First-principles data

* Fe3VO6 (R-3), transition: Curie: r²SCAN+U fit to orders, mean field MFA Curie temperature from a fit to different magnetic orderings 931 K
* MnFeCrS4 (Imma), transition: Curie: r²SCAN fit to orders, mean field MFA Curie temperature from a fit to different magnetic orderings 1281 K
* Mn2TaMoO6 (R3), transition: Curie: r²SCAN+U fit to orders MFA Curie temperature from a fit to different magnetic orderings 231 K, Curie–Weiss temperature ΘCW from exchange parameters fitted to magnetic orderings -293 K
* AgCr2Se3Br (Ima2): r²SCAN fit to orders, mean field MFA Curie temperature from a fit to different magnetic orderings 409 K